Computed values

derived from displacements and Berry phases for the dielectric response (r2SCAN+U) gives ZnNi₉O₁₀ [P1̄, no. 2] a lowest polar vibration of 165 cm⁻¹.